Computed values

MgGe2Se3 (Immm), p-type transport by r²SCAN + spin-orbit coupling (remark: The undoped crystal's own electrons and holes change the coefficient by 10 μV/K or more up to 10¹⁹ per cm³ at 900 K, and the second set's often at heavier doping and lower temperature too. Those values hang on the gap, and on giving electrons and holes the same relaxation time. r2SCAN usually makes a gap too narrow. HSE06 gives these bands a gap of 0.88 eV) → Seebeck coefficient at 600 K (doping 1e+18 per cm³) 462 μV/K, Seebeck coefficient at 600 K (doping 1e+19 per cm³) 273 μV/K, Seebeck coefficient at 600 K (doping 1e+20 per cm³) 123 μV/K, Seebeck coefficient at 600 K (doping 1e+21 per cm³) 70 μV/K
Cmcm Hf3AlN(010) on Fm-3m K2O(110) by r²SCAN+rVV10 (remark: this method failed a lab check: work of separation) → work of separation 2.32 J/m²
AlNiMoTa (F-43m) by PBEsol → lowest optical phonon at the zone centre (negative if imaginary) 163.1 cm⁻¹
Nb3Te4Se2 (C2/m) by r²SCAN+rVV10 → density 6.95 g/cm³, energy above competing phases 16 meV/atom, cohesive energy 4.66 eV/atom, states at Fermi level 0.31 per eV per atom